Calculated properties

Within r2SCAN with HSE06 band edges, a substitutional O impurity at the N site (O(N)) in Al2ZnGeN4 (space group #121) (chemical potential limit: equilibrium with host decomposition phases) (remark: further charges may be stable) is found to have an E_form at the VBM (q = +1) of -1.54 eV and an E_form at the VBM (q = -1) of 6.30 eV.

Co on Sr's site in SrSiO3 (space group Pm-3m) (in the growth that favours it most) was studied in r2SCAN with HSE06 band edges (remark: further charges may be stable), where its E_form at the VBM (q = 0) equals 1.91 eV and its E_form at the VBM (q = -1) equals 5.97 eV.

A substitutional Cl impurity at the S site (Cl(S)) in BeMgS2 (space group #122) (at the chemical potential limit most favorable to the defect) was studied in r2SCAN with HSE06 band edges (remark: further charges may be stable), where its E_form at the VBM (q = +1) equals -1.79 eV and its E_form at the VBM (q = -1) equals 6.47 eV.

Within r2SCAN with HSE06 band edges, a Sn-on-Ge antisite (Sn(Ge)) in SnMg2GeN4 (space group #31) (chemical potential limit: equilibrium with host decomposition phases) is found to have an E_form at the VBM (q = 0) of 0.12 eV.